At the r2SCAN+D4 level, GeTe in Pnma, No. 62 shows a lattice contribution to the thermal conductivity at 300 K, maximized over direction (Boltzmann equation, r2SCAN functional) of 5.97 W/(m K).
According to r²SCAN, a palladium-for-silicon substitution in a-SiNO (atomic ratio Si:N:O = 40:40:20) (site-averaged, E_F at VBM, μ from fcc Pd and elemental Si) (remark: the same calculation in HSE06 failed its lab check in oxides; a learned potential made the glass) has a defect formation energy (q = +1) of 6.82 eV, a defect formation energy (q = 0) of 6.75 eV, a defect formation energy (q = -1) of 7.41 eV and a defect formation energy (q = -2) of 9.02 eV.
At the r²SCAN level, In2Ag5Ba in Immm, No. 71 shows an average QTAIM atomic volume of Ba of 28.0 Å3, an average QTAIM atomic volume of Ag of 22.9 Å3 and an average QTAIM atomic volume of In of 24.0 Å3.
According to r²SCAN, AlLaGe in P-6m2, No. 187 has a width of the photon-energy range with hyperbolic dispersion of 0.00 eV and an avg. Im ε_inter for λ from 800 to 2500 nm of 43.